Task: estimate the r2SCAN+rVV10 result for TiLiRbI₆ (P312, no. 149).
Answer: cell volume 369.8 Å³, number of atoms in the cell 9 and volume per atom 41.09 Å³

Q: What does DFT (PBEsol) give for potassium orthovanadate (I4̄2m, no. 121)?
A: The cell volume (16 atoms) is 317.1 Å³.

Task: estimate the DFT (PBEsol) result for Sn₃TiBa₄S₁₂ (I4mm, no. 107).
Answer: cell volume 1038 Å³ and number of formula units Z 2

Q: What does PET-OMat-S (machine-learned potential) give for D019 WIr3 (P63/mmc)?
A: The cell volume is 117.6 Å³ and the number of atoms in the cell is 8.

Task: estimate the DFT (r2SCAN) result for Pd₆SrNa₂CsB₂ (P6/mmm, no. 191).
Answer: cell volume (Z = 1) 228.8 Å³

Task: estimate the DFT (PBEsol) result for Zn₆Ru (Fm3̄m, no. 225).
Answer: cell volume 411.2 Å³ and number of atoms in the cell 28

Task: estimate the rev-vdW-DF2 result for molybdenum diselenide (P2₁/m, no. 11).
Answer: cell volume 251.4 Å³, number of atoms in the cell 12 and volume per atom 20.95 Å³

Q: What does DFT (PBE) give for Zn4SbB3O10 (Cm)?
A: The cell volume (36 atoms) is 429.1 Å³.